Simulation summary

Calculations on AsFe₂Ge [P-6m2, #187] with r2SCAN yield a unit cell volume (4 atoms) of 59.52 Å³ and a volume per atom of 14.88 Å³.

Calculations on GeSnS2Te2 [P3m1] with HSE06+D3(BJ) yield a unit cell volume of 145.2 Å³ and a number of formula units Z of 1.

With MACE-MPA-0 (machine-learned potential), we obtain for A15-type GeV₃ a unit cell volume of 105.2 Å³, a number of formula units Z of 2 and a volume per atom of 13.15 Å³.

With r2SCAN, we obtain for the lutetium zinc fluoride LuZnF₅ [Cm, #8] a unit cell volume (14 atoms) of 190.8 Å³.

Calculations on the yttrium manganese aluminum boride YMn₂Al₂B [P4/mmm, #123] with r2SCAN yield a unit cell volume (6 atoms) of 90.18 Å³.

Calculations on intermetallic Co₄Ti₃Fe [Im-3m, #229] with PBEsol yield a unit cell volume (Z = 2) of 193.3 Å³ and a volume per atom of 12.08 Å³.

With r2SCAN, we obtain for CoNiBe2 [F-43m] a unit cell volume of 150.7 Å³, a number of formula units Z of 4 and a volume per atom of 9.420 Å³.

With rVV10, we obtain for Hf₂SSe [Imma, #74] a unit cell volume of 311.8 Å³ and a number of formula units Z of 4.